First-principles data

* ScCu2O4 (space group I41/a, No. 88): MACE-MPA-0 (machine-learned potential) incompressibility 168 GPa
* HfTiN2 (space group P4/mmm), dilute Al solute: r2SCAN (remark: it replaces Ti) heat of solution ΔH_sol at the solubility limit 1.09 eV, solute misfit volume -1.0 Å³ per solute atom
* MnCu4Au (space group F-43m, No. 216): r²SCAN+SOC μ_orb of Au (spins ∥ a) 0.017 μB
* BaAl2Sb2O7 (space group R32, No. 155), valence-band holes: HSE06+SOC maximum PF/τ at 300 K 6.1 ×10¹⁰ W/(m K² s), maximum PF/τ at 600 K 13 ×10¹⁰ W/(m K² s), maximum PF/τ at 900 K 18 ×10¹⁰ W/(m K² s)
* Ti2O (space group Cmcm): r2SCAN modulus of rigidity (G) 100 GPa, tensile modulus 255 GPa, Poisson ratio 0.27, density 5.16 g cm⁻³, bulk modulus (K) 185 GPa, AU 0.22; vs lab value: Ti2O (hexagonal, P-3m1): density = 5 g/cm³ (X-ray density)
* AcIr2In2 (space group I4/mmm, No. 139), (213) facet: r²SCAN+rVV10 workfunction 3.64 eV
* Ba3Pd7C2 (space group R-3m): r2SCAN modulus of rigidity (G) 33 GPa, tensile modulus 87 GPa
* ScAgCuCd (space group F-43m, No. 216), keeping the ScAgCuIn lattice: BEEF-vdW density of states N(E) averaged over approximately EF ± 0.2 eV 0.722 states/eV per atom, mean carrier speed at the Fermi energy 4.600 10⁵ m/s
* TiNb2Si6 (space group C222, No. 21), (001) facet, 13.1 Å thick: r²SCAN+SOC workfunction 3.97 eV
* ilmenite-type magnesium metagermanate (space group R-3, No. 148), Ru dopant on a Ge site (Ru(Ge)), with 25% ruthenium: PBEsol calculated highest occupied to lowest unoccupied eigenvalue gap 0.154 eV
* SrLaMgIn (space group P4mm): r2SCAN modulus of the lanthanum nuclear quadrupole coupling e²Qq/h 22.1 MHz, max. NQR freq. (La) 4.73 MHz, EFG tensor eigenvalue Vzz for Mg 0.86 ×10²¹ V/m², ηQ(Mg) 0.00, modulus of the magnesium nuclear quadrupole coupling e²Qq/h 4.15 MHz, max. NQR freq. (Mg) 1.25 MHz
* La2Pt6GeB (space group I4mm, No. 107): r2SCAN imaginary part of the interband dielectric function at 3 eV 15, imaginary part of the interband dielectric function at 5 eV 7.4
* wurtzite magnesium telluride: LDA lowest zone-centre optic mode frequency (negative when imaginary) 38.46 cm-1
* MgAl4S7 (space group Pmn21, No. 31): r2SCAN E_above_hull 83 meV per atom, cohesive energy (E_coh) 4.32 eV/atom, density 2.07 g cm⁻³
* Mg4Ru2O9 (space group P-3c1, No. 165): r2SCAN calculated bandgap 1.47 eV
* VCoGa2 (space group P4/mmm): r2SCAN (ρλ)_max (worst transport axis) 16.5 ×10⁻¹⁶ Ω m²